Simulation summary

film of Cmcm ScSi(111) on Pa-3 ZnSe<sub>2</sub>(110) by r2SCAN+rVV10 (remark: this method failed a lab check: work of separation) -> work of separation 1.85 J/m²
Ag<sub>4</sub>PdNi (space group Pmmm) by HSE06 hybrid DFT -> lowest optical phonon at the zone centre (negative if imaginary) 53.97 cm⁻¹
Ba<sub>2</sub>GeO<sub>4</sub> (space group Pna2<sub>1</sub>) by r2SCAN meta-GGA -> elastic constant (C44) 19.6 GPa, elastic constant (C55) 34.3 GPa, elastic constant (C66) 37.7 GPa
film of P6<sub>3</sub>/mmc Ru(0001) on Fm-3m Ni(111) by r2SCAN+rVV10 -> work of separation 4.75 J/m², shortest distance across 2.40 Å, contact potential -0.05 eV
Cd<sub>3</sub>SeTe<sub>2</sub> (space group P-3m1) by PET-OMAD-S (machine-learned potential) -> bulk modulus 55 GPa
BeSnP2 (space group I-42d), Al on Be's site, in the growth that favours it most by r2SCAN with HSE06 band edges -> formation energy with Fermi level at valence band top (charge +1) -0.59 eV, formation energy with Fermi level at valence band top (charge 0) 1.01 eV
CrY<sub>2</sub>K<sub>3</sub>Se<sub>6</sub> (space group C2/m) by r2SCAN + SOC -> spin magnetisation 0.11 T
TcAu<sub>7</sub>HgSb<sub>7</sub>F<sub>48</sub> (space group P1) by r2SCAN+rVV10 (remark: the magnetic order is undecided) -> largest atomic moment 1.62 μB, magnetisation 0.04 T, lead of parallel spins over the best other order 0.0 meV per magnetic atom
MnCdMgCl<sub>6</sub> (space group P4<sub>2</sub>nm) by r2SCAN+U -> nearest neighbours (Mg–Cl) 2.50 Å, nearest neighbours (Mn–Cl) 2.53 Å, nearest neighbours (Cd–Cl) 2.62 Å
MgSmCsCl<sub>6</sub> (space group P312) by r2SCAN+rVV10 -> volume 33.7 Å³ per atom
Ce3Mg2Pt3Ga (space group Amm2) by r2SCAN meta-GGA -> states at the Fermi level 1.27 per eV per atom
In<sub>4</sub>YLa (space group F-43m) by r2SCAN meta-GGA -> colour CIELAB (L*) 83, colour CIELAB (a*) 1, colour CIELAB (b*) 9, colour CIELAB (C*) 9
Cu<sub>2</sub>GdSi<sub>2</sub> (100) surface (space group I4/mmm), 5.9-Å-thick slab by DFT (PBEsol) -> spin polarisation near the Fermi level -16.04 %, largest spin moment on one atom 6.821 μB
RbTl2AuO2 (space group Pnnm) by r2SCAN+rVV10 -> electron density of states mass 0.68 m_e, effective density of conduction states at 300 K 1.4e+19 per cm³, distance to the next conduction band 0.48 eV, hole mass 2.2 m_e, hole density of states mass 3.6 m_e, effective density of valence states at 300 K 1.7e+20 per cm³
Ru2Ga13 (space group P-1) by r2SCAN meta-GGA -> plasma frequency 3.42 eV, rms Fermi velocity 5.52 ×10⁵ m/s, resistivity times mean free path 26.0 ×10⁻¹⁶ Ω m², lowest plasma frequency 1.88 eV, highest plasma frequency 4.44 eV, resistivity times mean free path along best axis 17.1 ×10⁻¹⁶ Ω m²
Cs<sub>2</sub>Se<sub>5</sub> (space group P2<sub>1</sub>2<sub>1</sub>2<sub>1</sub>) by r2SCAN+rVV10 -> elastic constant (C11) 24.4 GPa, elastic constant (C12) 8.4 GPa, elastic constant (C13) 8.5 GPa, elastic constant (C22) 29.9 GPa, elastic constant (C23) 7.0 GPa, elastic constant (C33) 24.6 GPa